## Co₂Pt₃Ni (P1, no. 1)
DFT-HSE06 results
remark: another spin order may be lower
total magnetic moment: 5.99 μB per formula unit

## MnFe₅Co₆ (Cmmm, no. 65)
DFT-PBEsol results
remark: doubtful; another spin order may be lower
net moment per formula unit: 15.33 μB

## KMn₃O₆ (P2₁/m, no. 11)
DFT-r2SCAN results
remark: the magnetic order is undecided
total spin moment: 4.0 μB per formula unit

## HgCdTe₂ (I4̄2d, no. 122)
DFT-r2SCAN results
total magnetic moment per formula unit: 0.00 μB

## Pb2VTcO6 (C2/m)
r2SCAN+U results
total magnetic moment per formula unit: 0.00 μB

## K₆Lu₅VO₁₂ (P3̄m1, no. 164)
r2SCAN+U results
remark: the magnetic order is undecided
net moment: 2.00 μB/formula unit

## Mg₆ThO₈ (P4/nmm, no. 129)
r2SCAN+U results
total spin moment: 0.00 μB per formula unit

## NiPtGe (P6̄2m, no. 189)
DFT-r2SCAN results
total magnetization per formula unit: 0.00 Bohr magnetons

## EuOs4Sb12 (Im-3)
DFT-r2SCAN results
magnetic moment: 5.86 μB per formula unit

## Ni3In (Pm-3m)
DFT-r2SCAN results
total spin moment: 0.9 μB/formula unit

## RuCo₃Ni₂ (P3m1, no. 156)
DFT-PBEsol results
remark: another spin order may be lower
magnetic moment: 5.67 μB/formula unit

## FeCo₃PtNi₃ (P4̄m2, no. 115)
vdW-DF-C09 results
remark: another spin order may be lower
total magnetic moment: 9.77 μB per formula unit

## TiCrAl₆ (P4/mmm, no. 123)
DFT (LDA) results
net magnetic moment: 0.80 μB/formula unit

## Sc₆CuP₂ (P6̄2m, no. 189)
DFT-HSE06 results
total magnetic moment: 5.61 μB per formula unit

## SrMn₂As₂ (P3̄m1, no. 164)
revPBE results
remark: in its own antiferromagnetic order
magnetic moment: 0.00 μB/formula unit

## Tl₃Co(NO₂)₆ (Fm3̄, no. 202)
r2SCAN+rVV10 results
net magnetic moment: 0.00 μB per formula unit

## BaB8 (P4/mmm)
DFT-r2SCAN results
total magnetization per formula unit: 0.00 Bohr magnetons

## Cs₂Li₈Se₃S₂ (I4/mmm, no. 139)
DFT-HSE06 results
total magnetic moment: 0.00 μB/formula unit

## ScPtAl (P6̄2m, no. 189)
DFT-r2SCAN results
total magnetic moment: 0.00 μB per formula unit

## SrY2O4 (Pnma)
DFT-HSE06 results
total magnetic moment: 0.00 μB/formula unit

## Ti₃InB (Pm3̄m, no. 221)
DFT-r2SCAN results
total spin moment: 0.00 μB/formula unit

## SrHg₁₂Cd₁₁O₂₄ (C2/m, no. 12)
r2SCANh results
magnetic moment: 0.00 μB per formula unit

## CuBe₂F₆ (C2/c, no. 15)
r2SCAN+U results
total magnetic moment: 0.00 μB per formula unit

## Fe2Co2Pd (I4mm)
rSCAN results
remark: another spin order may be lower
magnetic moment per formula unit: 9.61 μB